Calculated properties

We ran r²SCAN on NaLi2TaO4 (sodium lithium tantalum oxide) in I-42m, tetragonal and found that its principal component of the electric field gradient at the sodium site is 0.83 ×10²¹ V/m², its EFG asymmetry (Na) is 0.00, its absolute value of the nuclear quadrupole coupling constant of sodium is 2.09 MHz, its Na NQR frequency ν_NQR (highest line) is 1.04 MHz, its principal component of the electric field gradient at the lithium site is 0.25 ×10²¹ V/m² and its EFG asymmetry (Li) is 0.00.
We ran r2SCAN+rVV10 on CaMnSb2 (calcium manganese antimonide) in P4/nmm, tetragonal and found that its principal component of the electric field gradient at the calcium site is -0.05 ×10²¹ V/m², its EFG asymmetry (Ca) is 0.00, its absolute value of the nuclear quadrupole coupling constant of calcium is 0.047 MHz, its Ca NQR frequency ν_NQR (highest line) is 0.010 MHz, its principal component of the electric field gradient at the manganese site is 1.31 ×10²¹ V/m² and its EFG asymmetry (Mn) is 0.00.
When TaFeSi (tantalum iron silicide) in Pnma, orthorhombic is calculated with r²SCAN, the principal component of the electric field gradient at the silicon site is 0.47 ×10²¹ V/m² and the EFG asymmetry (Si) is 0.84.
When Sc3Pd4Sn in P4/mmm is calculated with r²SCAN, the principal component of the electric field gradient at the palladium site is 4.58 ×10²¹ V/m², the EFG asymmetry (Pd) is 0.61, the absolute value of the nuclear quadrupole coupling constant of palladium is 73.1 MHz, the Pd NQR frequency ν_NQR (highest line) is 20.6 MHz, the principal component of the electric field gradient at the tin site is 3.82 ×10²¹ V/m² and the EFG asymmetry (Sn) is 0.00.
We ran r2SCAN+U on SrCu(TeO3)2 in C2/c, monoclinic and found that its principal component of the electric field gradient at the strontium site is -2.57 ×10²¹ V/m², its EFG asymmetry (Sr) is 0.23, its absolute value of the nuclear quadrupole coupling constant of strontium is 18.9 MHz, its Sr NQR frequency ν_NQR (highest line) is 3.14 MHz, its principal component of the electric field gradient at the copper site is -7.67 ×10²¹ V/m² and its EFG asymmetry (Cu) is 0.09.
When intermetallic NbPd7Pt4 in P-1, triclinic is calculated with r²SCAN, the principal component of the electric field gradient at the niobium site is -6.01 ×10²¹ V/m², the EFG asymmetry (Nb) is 0.87, the absolute value of the nuclear quadrupole coupling constant of niobium is 46.5 MHz and the Nb NQR frequency ν_NQR (highest line) is 7.24 MHz.
When Zn2Mn(AsO4)2 in P-1, triclinic is calculated with r2SCAN+U, the principal component of the electric field gradient at the zinc site is -2.18 ×10²¹ V/m², the EFG asymmetry (Zn) is 0.82, the absolute value of the nuclear quadrupole coupling constant of zinc is 6.42 MHz, the Zn NQR frequency ν_NQR (highest line) is 1.75 MHz, the principal component of the electric field gradient at the manganese site is 13.3 ×10²¹ V/m² and the EFG asymmetry (Mn) is 0.38.
When Na4LaNp3Se8 (sodium lanthanum neptunium selenide) in R-3m, rhombohedral is calculated with r2SCAN+rVV10, the principal component of the electric field gradient at the lanthanum site is 3.31 ×10²¹ V/m², the EFG asymmetry (La) is 0.00, the absolute value of the nuclear quadrupole coupling constant of lanthanum is 16.5 MHz and the La NQR frequency ν_NQR (highest line) is 3.53 MHz.